Computed values

At the BSE on r2SCAN level, orthorhombic Rb4Hf2O2F10 in #58 shows a X-ray linear dichroism (XLD) at the oxygen K edge of 17.10 Mb and an energy of the first O K-edge peak below the conduction band minimum (BSE) of 6.5 eV.